Computed values

orthorhombic Nd$_2$S$_3$ by r²SCAN, harmonic, at constant volume → harmonic vibrational heat capacity at 298 K calculated with r2SCAN 116.0 J/(mol K) [experimental value: Nd2S3 (phase not stated): heat capacity = 29.281 cal/(mol K) (298 K)]
tetragonal Pd$_5$SnTe$_2$ (I4/mmm), 2D sheet, layer count 1 by PBEsol+DMFT → electronic specific heat coefficient C$_{el}$/T 7.208 mJ/(mol K²)